Simulation summary

Calculations on Zr6B3N2 (C2/m, #12) with DFT (r2SCAN) yield a volume of 15 Å³ per atom.
Calculations on In5P2As3 (Imm2, #44) with DFT (PBEsol) yield a formation energy of -0.2 eV per atom.
With DFT (r2SCAN), we obtain for CuRhTe4 (P2/m, #10) (at 2 gigapascals) a lowest optical phonon at the zone centre (negative if imaginary) of 66.10 cm⁻¹.
With hybrid DFT (HSE06), we obtain for PaLa3Cs4S8 (R-3m, #166) a theoretical band gap of 0.0 eV.
With r2SCAN+rVV10, we obtain for Cmcm FeAl6(111) on Ibam Ba2ZnSb2(010) a shortest distance across of 2.81 Å and an interface dipole of 1.91 eV.
With r2SCAN with HSE06 band edges, we obtain for Ga vacancy in GaAl3N4 (Pm) (remark: further charges may be stable) a transition level above valence band (0/-1) of 2.08 eV, a transition level below conduction band (0/-1) of 2.85 eV, a transition level above valence band (-2/-3) of 3.30 eV and a transition level below conduction band (-2/-3) of 1.63 eV.
With GW (G0W0 from r2SCAN), we obtain for K3CaHP2O8 (C2/m) a theoretical least direct gap of 8.48 eV, a quasiparticle weight at valence top of 0.81 and a quasiparticle weight at conduction bottom of 0.88.
With DFT (r2SCAN), we obtain for Ga2IrCa2 (C2/c, #15) a theoretical band gap of 0.0 eV.